Simulation summary

Li2Ni12P7 (P-6) by DFT-r2SCAN → Ni 3d PDOS at EF (states/eV/Ni atom) 0.60, P 3p PDOS at EF (states/eV/P atom) 0.41
Mn4LaSe8 (R-3m, No. 166) by r2SCAN+rVV10 → La 5d PDOS at EF (states/eV/La atom) 0.19, La 4f PDOS at EF (states/eV/La atom) 0.10, Mn 3d PDOS at EF (states/eV/Mn atom) 0.48, Se 4p PDOS at EF (states/eV/Se atom) 0.54
YLaSe2 (R3m, No. 160) by r2SCAN+rVV10 → La 5d PDOS at EF (states/eV/La atom) 0.46, La 4f PDOS at EF (states/eV/La atom) 0.11, Y 4d PDOS at EF (states/eV/Y atom) 0.35, Se 4p PDOS at EF (states/eV/Se atom) 0.024
Mg6LaSr5 (Immm, No. 71) by DFT-r2SCAN → Sr 4d PDOS at EF (states/eV/Sr atom) 0.94, La 5d PDOS at EF (states/eV/La atom) 1.90, La 4f PDOS at EF (states/eV/La atom) 0.15